{"compound": "Ba3Rh7Si2", "space_group": "R-3m", "method": "r2SCAN", "elastic stiffness C11 [GPa]": 150, "elastic stiffness C12 [GPa]": 48.3, "elastic stiffness C13 [GPa]": 77.3, "elastic stiffness C33 [GPa]": 179, "elastic stiffness C44 [GPa]": 31.0, "elastic stiffness C14 [GPa]": 8.9}